DFT results

Within DFT-r2SCAN, orthorhombic lutetium indium gallium nitride (Lu₂InGaN₄) (space group No. 38) is found to have a cell volume per atom of 15.0 A^3/atom.
Within DFT-PBEsol, cubic CaPbF₆ (calcium hexafluoroplumbate(IV)) (space group No. 225) is found to have a cell volume per atom of 19.9 A^3/atom.
monoclinic calcium iron copper oxide (Ca₃FeCu₂O₆) (space group No. 12) was studied in HSE12s (remark: doubtful), where its cell volume per atom equals 11.9 A^3/atom.
Within DFT-r2SCAN, rhombohedral Fr₃B₁₂H₁₂Cl (space group No. 166) is found to have a cell volume per atom of 13.7 A^3/atom.
Within DFT-r2SCAN, orthorhombic nickel palladium arsenide (Ni₂PdAs) (space group No. 63) is found to have a cell volume per atom of 12.9 A^3/atom.
orthorhombic RuCoAl intermetallic (space group No. 63) ((001) in-plane biaxial strain of -1.6%) was studied in r2SCAN+rVV10, where its cell volume per atom equals 12.5 A^3/atom.
Within r2SCAN+U, Fe7Nb(PO4)12 (space group P1) is found to have a cell volume per atom of 13.0 A^3/atom.
tetragonal CoNi₃Pt₄ intermetallic (space group No. 139) was studied in DFT-r2SCAN, where its cell volume per atom equals 13.2 A^3/atom.
rhombohedral cadmium zinc oxide (CdZn₃O₄) (space group No. 160) was studied in PET-MAD-S 1.6 (machine-learned potential), where its cell volume per atom equals 12.8 A^3/atom.
Within r2SCAN+D3(BJ)-ATM, trigonal Zn₂Cd₄STe₅ (space group No. 156) is found to have a cell volume per atom of 30.9 A^3/atom.
BaTa2O6 (space group C2/m) was studied in DFT-PBEsol, where its cell volume per atom equals 15.5 A^3/atom.
CuPt-ordered AlGaAs₂ was studied in DFT-r2SCAN, where its cell volume per atom equals 22.8 A^3/atom.